Computed values

rhodium nickel boride Rh3NiB2 (space group C2/m)
functional: r2SCAN+rVV10
volume of the conventional unit cell (24 atoms): 268.3 Å³

HgTl4OSe (space group P21/m)
functional: r2SCAN+rVV10
cell volume V: 387.4 Å³
number of formula units Z: 2

Ni3Mo2N4 (space group R-3m)
functional: DFT (r2SCAN)
unit cell volume (hexagonal axes): 262.4 Å³
number of formula units Z: 3

magnesium aluminum silicide Mg2AlSi2 (space group Immm)
functional: CHGNet 0.3.0 (machine-learned potential)
conventional cell volume (Z = 2): 187.1 Å³